First-principles data

Formula; Space group; Theory; Remark; Result
GaSb₃(PO₄)₆; R3, rhombohedral; DFT (r2SCAN); signs depend on the cell's orientation; "SHG tensor component d33 -0.12 pm/V; SHG tensor component d11 0.06 pm/V; SHG tensor component d31 -0.06 pm/V; SHG tensor component d22 -0.03 pm/V"
SbO₂F; Cc, monoclinic; DFT (r2SCAN); signs depend on the cell's orientation; "SHG tensor component d33 6.45 pm/V; SHG tensor component d13 5.69 pm/V; SHG tensor component d11 5.68 pm/V; SHG tensor component d32 2.21 pm/V; SHG tensor component d12 1.66 pm/V; SHG tensor component d31 0.44 pm/V"
NaSnP; P6₃mc, hexagonal; DFT (r2SCAN); signs depend on the cell's orientation; "SHG tensor component d33 -29.6 pm/V; SHG tensor component d31 11.4 pm/V"
BaTa2N4; Cc; DFT (r2SCAN); signs depend on the cell's orientation; "SHG tensor component d11 11.8 pm/V; SHG tensor component d32 7.65 pm/V; SHG tensor component d13 -6.62 pm/V; SHG tensor component d33 -6.13 pm/V; SHG tensor component d12 -0.45 pm/V; SHG tensor component d31 -0.39 pm/V"
MgGaON; Pca2₁, orthorhombic; DFT (r2SCAN); signs depend on the cell's orientation; "SHG tensor component d33 -0.57 pm/V; SHG tensor component d32 -0.28 pm/V; SHG tensor component d31 -0.23 pm/V"
ZrPtGe; F-43m, cubic; DFT (r2SCAN); signs depend on the cell's orientation; SHG tensor component d14 -110 pm/V